First-principles data

r2SCAN+U gives schafarzikite-type NiSb2O4 (species: O2) an energy released on O2 uptake of 4.43 eV per molecule and a first-step O2 uptake by mass of 8.7 %.